{"formula": "VPd6Sb", "sg": "P4/mmm", "xc": "r²SCAN", "N_3d(E_F) of V in states/(eV·V atom)": 1.74, "N_4d(E_F) of Pd in states/(eV·Pd atom)": 0.31, "N_5s(E_F) of Sb in states/(eV·Sb atom)": 0.018, "N_5p(E_F) of Sb in states/(eV·Sb atom)": 0.58}
{"formula": "BiSn4", "sg": "P2_1/c", "xc": "r2SCAN+rVV10", "N_5s(E_F) of Sn in states/(eV·Sn atom)": 0.082, "N_5p(E_F) of Sn in states/(eV·Sn atom)": 0.38, "N_6s(E_F) of Bi in states/(eV·Bi atom)": 0.036, "N_6p(E_F) of Bi in states/(eV·Bi atom)": 0.46}
{"formula": "CoCeCsSe3", "sg": "Cmcm", "xc": "r2SCAN+rVV10", "N_5d(E_F) of Ce in states/(eV·Ce atom)": 0.052, "N_4f(E_F) of Ce in states/(eV·Ce atom)": 2.12, "N_3d(E_F) of Co in states/(eV·Co atom)": 0.22, "N_4p(E_F) of Se in states/(eV·Se atom)": 0.015}
{"formula": "Ru3B", "sg": "Cmcm", "xc": "r²SCAN", "N_4d(E_F) of Ru in states/(eV·Ru atom)": 0.97, "N_2p(E_F) of B in states/(eV·B atom)": 0.095}
{"formula": "In3PtPu3Ge2", "sg": "P-62m", "xc": "r²SCAN", "N_4p(E_F) of Ge in states/(eV·Ge atom)": 0.066}
{"formula": "Sc6PN2S3", "sg": "C2/m", "xc": "r²SCAN", "N_3d(E_F) of Sc in states/(eV·Sc atom)": 0.49, "N_3p(E_F) of P in states/(eV·P atom)": 0.069, "N_2p(E_F) of N in states/(eV·N atom)": 0.035, "N_3p(E_F) of S in states/(eV·S atom)": 0.055}
{"formula": "FeHf", "sg": "Pm-3m", "xc": "r²SCAN", "N_5d(E_F) of Hf in states/(eV·Hf atom)": 0.19, "N_3d(E_F) of Fe in states/(eV·Fe atom)": 0.36}
{"formula": "AgNbSe2", "sg": "P63/mmc", "xc": "r²SCAN", "N_4d(E_F) of Ag in states/(eV·Ag atom)": 0.011, "N_4d(E_F) of Nb in states/(eV·Nb atom)": 0.40, "N_4p(E_F) of Se in states/(eV·Se atom)": 0.039}
{"formula": "LaAu5Zn", "sg": "I-4m2", "xc": "r²SCAN", "N_5d(E_F) of La in states/(eV·La atom)": 0.90, "N_4f(E_F) of La in states/(eV·La atom)": 0.094, "N_5d(E_F) of Au in states/(eV·Au atom)": 0.065, "N_3d(E_F) of Zn in states/(eV·Zn atom)": 0.004}
{"formula": "RhNi3Y2P4", "sg": "P-4m2", "xc": "r²SCAN", "N_4d(E_F) of Y in states/(eV·Y atom)": 0.28, "N_3d(E_F) of Ni in states/(eV·Ni atom)": 0.42, "N_4d(E_F) of Rh in states/(eV·Rh atom)": 0.80, "N_3p(E_F) of P in states/(eV·P atom)": 0.20}
{"formula": "nickel disilicide", "sg": "Cmce", "xc": "r²SCAN", "N_3d(E_F) of Ni in states/(eV·Ni atom)": 0.36, "N_3p(E_F) of Si in states/(eV·Si atom)": 0.16}
{"formula": "BiRh4La", "sg": "F-43m", "xc": "r²SCAN", "N_5d(E_F) of La in states/(eV·La atom)": 0.13, "N_4f(E_F) of La in states/(eV·La atom)": 0.053, "N_4d(E_F) of Rh in states/(eV·Rh atom)": 0.54, "N_6s(E_F) of Bi in states/(eV·Bi atom)": 0.027, "N_6p(E_F) of Bi in states/(eV·Bi atom)": 0.17}
{"formula": "La6Al7", "sg": "R-3m", "xc": "r²SCAN", "N_5d(E_F) of La in states/(eV·La atom)": 0.75, "N_4f(E_F) of La in states/(eV·La atom)": 0.095, "N_3p(E_F) of Al in states/(eV·Al atom)": 0.22}
{"formula": "MoW2Ta", "sg": "F-43m", "xc": "r²SCAN", "N_5d(E_F) of Ta in states/(eV·Ta atom)": 0.24, "N_5d(E_F) of W in states/(eV·W atom)": 0.35, "N_4d(E_F) of Mo in states/(eV·Mo atom)": 0.45}
{"formula": "Al2Cu3PdHf2", "sg": "P3m1", "xc": "r²SCAN", "N_5d(E_F) of Hf in states/(eV·Hf atom)": 0.60, "N_4d(E_F) of Pd in states/(eV·Pd atom)": 0.14, "N_3d(E_F) of Cu in states/(eV·Cu atom)": 0.088, "N_3p(E_F) of Al in states/(eV·Al atom)": 0.25}
{"formula": "Sn2AuBa2", "sg": "C2/m", "xc": "r²SCAN", "N_5d(E_F) of Ba in states/(eV·Ba atom)": 0.55, "N_5d(E_F) of Au in states/(eV·Au atom)": 0.12, "N_5s(E_F) of Sn in states/(eV·Sn atom)": 0.012, "N_5p(E_F) of Sn in states/(eV·Sn atom)": 0.89}
{"formula": "AlVGe", "sg": "Fdd2", "xc": "r²SCAN", "N_3d(E_F) of V in states/(eV·V atom)": 0.66, "N_3p(E_F) of Al in states/(eV·Al atom)": 0.069, "N_4s(E_F) of Ge in states/(eV·Ge atom)": 0.011, "N_4p(E_F) of Ge in states/(eV·Ge atom)": 0.078}
{"formula": "AuSr2Ge", "sg": "P4/mmm", "xc": "r²SCAN", "N_4d(E_F) of Sr in states/(eV·Sr atom)": 0.31, "N_5d(E_F) of Au in states/(eV·Au atom)": 0.045, "N_4s(E_F) of Ge in states/(eV·Ge atom)": 0.033, "N_4p(E_F) of Ge in states/(eV·Ge atom)": 0.90}
{"formula": "PtIr2", "sg": "Immm", "xc": "r²SCAN", "N_5d(E_F) of Ir in states/(eV·Ir atom)": 1.30, "N_5d(E_F) of Pt in states/(eV·Pt atom)": 0.82}
{"formula": "Zn2Rb2SbAs", "sg": "P-6m2", "xc": "r2SCAN+rVV10", "N_3d(E_F) of Zn in states/(eV·Zn atom)": 0.001, "N_5s(E_F) of Sb in states/(eV·Sb atom)": 0.00, "N_5p(E_F) of Sb in states/(eV·Sb atom)": 0.043, "N_4s(E_F) of As in states/(eV·As atom)": 0.001, "N_4p(E_F) of As in states/(eV·As atom)": 0.00}
{"formula": "RhMg3La", "sg": "P2_1/m", "xc": "r²SCAN", "N_5d(E_F) of La in states/(eV·La atom)": 0.73, "N_4f(E_F) of La in states/(eV·La atom)": 0.082, "N_4d(E_F) of Rh in states/(eV·Rh atom)": 0.28}
{"formula": "Sc6C3Se2", "sg": "C2/m", "xc": "r²SCAN", "N_3d(E_F) of Sc in states/(eV·Sc atom)": 0.57, "N_2p(E_F) of C in states/(eV·C atom)": 0.030, "N_4p(E_F) of Se in states/(eV·Se atom)": 0.029}
{"formula": "IrB3", "sg": "P6_3/mmc", "xc": "r²SCAN", "N_5d(E_F) of Ir in states/(eV·Ir atom)": 1.00, "N_2p(E_F) of B in states/(eV·B atom)": 0.18}
{"formula": "Bi2SnIn", "sg": "Fm-3m", "xc": "r2SCAN+rVV10", "N_5s(E_F) of In in states/(eV·In atom)": 0.16, "N_5p(E_F) of In in states/(eV·In atom)": 0.38, "N_5s(E_F) of Sn in states/(eV·Sn atom)": 0.073, "N_5p(E_F) of Sn in states/(eV·Sn atom)": 0.46, "N_6s(E_F) of Bi in states/(eV·Bi atom)": 0.029, "N_6p(E_F) of Bi in states/(eV·Bi atom)": 0.67}